DFT results

r2SCAN+rVV10 predicts that SrZnSb₂ [Pnma, No. 62] has a volume of the conventional unit cell (16 atoms) of 441.4 Å³.

r2SCAN+rVV10 predicts that Tl₂Se [P6₃/mmc, No. 194] has a volume of the unit cell (Z = 2) of 195.4 Å³ and a volume per atom of 32.56 Å³.